Calculated properties

BaNi₂Ga₉ [#191]
functional: DFT-r2SCAN
permittivity at 633 nm (ε1): -12
permittivity at 633 nm (ε2): 33

SrCaPdCu [#38]
functional: DFT-r2SCAN
permittivity at 633 nm (ε1): -6.9
permittivity at 633 nm (ε2): 14

Pt₃Cu₃Al₂ [#47]
functional: DFT-r2SCAN
permittivity at 633 nm (ε1): -8.2
permittivity at 633 nm (ε2): 19

La₃NiIr [#12]
functional: DFT-r2SCAN
permittivity at 633 nm (ε1): 0.52
permittivity at 633 nm (ε2): 17